DFT results

| formula | space group | case | experimental value | theory | remark | result |
|---|---|---|---|---|---|---|
| Ba1 O12 Sc2 Se4 | P1̄, No. 2 | - | - | r2SCAN | - | elastic constant (C11) 111 GPa; elastic constant (C12) 24.3 GPa; elastic constant (C13) 37.2 GPa; elastic constant (C22) 54.3 GPa; elastic constant (C23) 27.9 GPa; elastic constant (C33) 85.9 GPa |
| K4 Pu3 S8 Sc1 | R3̄m, No. 166 | - | - | r²SCAN+rVV10 | - | distance to the next valence band of its spin 0.00 eV; distance to the valence top of the other spin 1.80 eV |
| beryllium silicate (Be₂SiO₄) | Pc, No. 7 | - | Be2SiO4 (R-3): formation enthalpy = -2149.3 kJ/mol (298.15 K) | r2SCAN | - | formation energy -2.94 eV per atom |
| Al2 C3 N6 | R3̄c, No. 167 | nitrogen vacancy, chemical potentials set by the host's decomposition products | - | r²SCAN with HSE06 band edges | further charges may be stable | formation energy with Fermi level at valence band top (charge +1) -0.11 eV; formation energy with Fermi level at valence band top (charge 0) 3.08 eV |
| zircon-type ZrSiO₄ | - | temp. 300 K | thermal conductivity = 5.02 W/(m K) (zircon, ceramic, 298 K) | r2SCAN | - | lattice thermal conductivity 21 W/(m K); isotopically pure lattice thermal conductivity 22 W/(m K); lattice thermal conductivity in 100 nm grains 13 W/(m K); lattice thermal diffusivity 8.5 mm²/s; isochoric heat capacity 2.52 MJ/(m³ K); heat capacity weighted anharmonic linewidth percent of frequency 0.89 |
| Ge1 Nb1 Rh1 | F4̄3m, No. 216 | - | - | r2SCAN | - | mean Bader charge (Nb) 1.41 e; mean Bader charge (Rh) -1.19 e; mean Bader charge (Ge) -0.22 e |
| RbAg5S3 | P-62c | - | - | HSE06 | - | calculated least direct gap 1.29 eV; calculated band gap with spin-orbit coupling 1.24 eV |
| Ba2PtSe | R-3m | - | - | r2SCAN | - | volume 34.7 Å³ per atom |
| Cr23C6 | Fm-3m | - | - | LDA | - | spin moment of Cr 0.00 μB |
| Ag2CdSiSe2S2 | C2 | holes | - | r²SCAN + spin-orbit coupling | The undoped crystal's own electrons and holes change the coefficient by 10 μV/K or more up to 10¹⁸ per cm³ at 900 K, and the second set's often at heavier doping and lower temperature too. Those values hang on the gap, and on giving electrons and holes the same relaxation time. r2SCAN usually makes a gap too narrow. HSE06 gives these bands a gap of 1.70 eV | highest power factor over relaxation time (300 K) 9.4 ×10¹⁰ W/(m K² s); highest power factor over relaxation time (600 K) 24 ×10¹⁰ W/(m K² s); highest power factor over relaxation time (900 K) 36 ×10¹⁰ W/(m K² s) |
| C7H7NO3S | P-1 | - | - | r²SCAN+rVV10 | - | hole mass (at 18° from [1−10]) 2.9 m_e; hole mass (at 4° from [111]) 7.5 m_e; hole mass (at 17° from [01−1]) 12 m_e |
| Pt5 Sn1 Zn2 | Pbam, No. 55 | - | - | r2SCAN | - | permittivity at 633 nm (ε1) -16; permittivity at 633 nm (ε2) 32 |
| In3 Ni1 Si2 Y3 | P6̄2m, No. 189 | - | - | r2SCAN | - | permittivity at 633 nm (ε1) 9.8; permittivity at 633 nm (ε2) 19 |
| Cd4HgSeTe4 | Imm2 | - | - | PBEsol | without LO-TO splitting | highest zone-center phonon 182 cm⁻¹ |
| Sr2Fe(BO3)2 | C2/m | - | - | HSE06 | - | calculated band gap 3.69 eV |
| Ge2 N10 Sc3 Ti4 | R3̄m, No. 166 | - | - | r2SCAN | - | phonon-limited resistivity at 300 K along the best direction in r2SCAN, with any correction for spin-orbit coupling 27.40 μΩ cm |
| Al1 Co2 Ni5 | P4/mmm, No. 123 | pair: Co Ni | - | a learned potential | - | cost of the cheapest exchange of two atoms by a learned potential, in cells that it relaxed and DFT didn't 0.07 eV; height of the lowest other order in the smallest cells, or in any if it lies clearly below the crystal, by a learned potential, in cells that it relaxed and DFT didn't 12 meV per atom |
| Ca1 Pt2 Y1 | P4/mmm, No. 123 | - | - | r2SCAN | - | plasma energy (a) 6.1 eV; plasma energy (c) 6.2 eV |
| R-3m RbLaS2(0001) on I-42d CuPN2(100), fit 3 | - | - | - | r²SCAN+rVV10 with HSE06 band edges | - | valence offset (film less substrate) 0.594 eV; conduction offset (film less substrate) 0.734 eV |
| P42/mnm GeO2(100) on Fm-3m BaS(100) | - | - | - | r²SCAN+rVV10 | - | work of separation 0.598 J/m²; shortest distance across 2.74 Å; interface dipole 1.62 eV |
| zinc-blende AgI (110) grown on hexagonal InGaO₃ (101̄2) | - | - | - | r²SCAN+rVV10 | - | work of separation 0.428 J/m²; shortest distance across 2.21 Å; interface dipole -0.343 eV |
| Co1 Cu1 S4 Ti1 | Imma, No. 74 | - | - | r2SCAN | - | bulk over shear modulus 2.42; longitudinal sound speed 6.25 km/s; transverse sound speed 3.23 km/s; mean sound speed 3.62 km/s; Debye temperature 423 K; minimum lattice thermal conductivity 1.1 W/(m K) |
| O19 Ta6 Te2 | P6₃/m, No. 176 | - | - | r²SCAN+rVV10 | - | gap slope with pressure -8.6 meV/GPa; calculated gap slope with log volume 0.94 eV; calculated least direct gap slope with log volume 2.11 eV; hydrostatic bulk modulus 109 GPa |
| Cu1 Mg1 Ti1 Zn1 | F4̄3m, No. 216 | - | - | r2SCAN | - | nearest neighbours (Mg–Cu) 2.69 Å; nearest neighbours (Mg–Zn) 2.69 Å; nearest neighbours (Ti–Cu) 2.69 Å |
| LaIn | Cmcm | - | - | r2SCAN | - | resistivity times mean free path along worst axis 43.1 ×10⁻¹⁶ Ω m² |
| Mg1 Rh1 Sc3 | C2/m, No. 12 | - | - | r2SCAN | - | mean Bader charge (Sc) 1.07 e; mean Bader charge (Mg) -0.19 e; mean Bader charge (Rh) -2.88 e |
| Al3O3N | Pnma | - | - | r2SCAN | - | electronic permittivity 3.38; ionic permittivity 6.41; refractive index 1.84; birefringence 0.009; reflectance below the gap 0.087; electronic polarisability 6.70 Å³ per formula unit |
| K2 S6 Sb2 U1 | C2/m, No. 12 | - | - | r²SCAN+rVV10 | - | magnetic moment 0.00 μB per atom |
| β-lithium aluminide | - | - | - | r2SCAN | - | absorption of a small sphere in water (400 to 700 nm) 6.2 μm²/μm³; absorption of a small sphere in water (700 to 1350 nm) 1.1 μm²/μm³ |
| Sb1 Sn4 Te3 | I4/mmm, No. 139 | 121Sb Mössbauer spectroscopy | - | r²SCAN+rVV10 | - | isomer shift against InSb (Sb) -0.93 mm/s; quadrupole coupling (Sb) 3.61 mm/s; field gradient Vzz (Sb) -8.23 ×10²¹ V/m²; field gradient's asymmetry (Sb) 0.00 |
| Mg5Rh6Bi | C2/m | neutral Mg vacancy (site 1 of 3), 36-atom cell, from the pure elements | - | r²SCAN+D3(BJ) | - | formation energy 3.39 eV |
| Al3 Ru2 | I4/mmm, No. 139 | under uniaxial strain of +1% in the [100] direction | - | r²SCAN-L | - | density of states within about 0.2 eV of the Fermi level 0.265 states/eV per atom; energy relative to the unstrained cell 1.101 meV/atom; uniaxial stress, positive in tension 2.450 GPa |